Calculated properties

1. Sc$_{3}$Cu$_{2}$Ga in #164: r2SCAN conventional cell volume (12 atoms) 211.0 Å³
2. TlSe-type InGaSe2 in I4/mcm: r2SCAN unit cell volume 417.4 Å³, number of atoms in the cell 16
3. TaSn$_{3}$S$_{5}$Te$_{3}$ in #156: rev-vdW-DF2 volume of the unit cell 297.2 Å³, number of atoms in the cell 12, volume per atom 24.76 Å³
4. inverse spinel MgIn$_{2}$S$_{4}$ in #74: r2SCAN, at 300 K with vibrations cell volume (Z = 4) 629.2 Å³
5. HfNi$_{4}$ in #87: HSE06 cell volume (Z = 2) 123.3 Å³
6. MgLa2HfO6 in R-3: vdW-DF3-opt2 unit cell volume (hexagonal axes) 391.3 Å³, number of atoms in the cell 30
7. TeMoO6 in P4mm: r2SCAN conventional cell volume (8 atoms) 108.1 Å³
8. BeIn$_{2}$SiS$_{4}$ in #13: r2SCAN unit cell volume (16 atoms) 381.0 Å³, volume per atom 23.81 Å³
9. PbGeO4 in I41/a: r2SCAN+rVV10 cell volume V 268.1 Å³, number of formula units Z 4
10. Ba$_{2}$BiNbO$_{6}$ in #12: PBEsol volume of the unit cell (20 atoms) 309.7 Å³
11. BaGa2O4 in Ima2: r2SCAN+U unit cell volume 430.9 Å³, number of formula units Z 4
12. MgCuAl$_{4}$O$_{8}$ in #216: PBEsol unit cell volume (Z = 4) 530.8 Å³